compound  symmetry  method  heat capacity at constant pressure at 300 K by a learned potential [J/(mol K)]
tetragonal ordered BeTe0.5Se0.5  I-42d  a learned potential, quasi-harmonic to first order, at constant pressure, without any electrons' part, on a structure that the potential relaxed and DFT didn't  40.4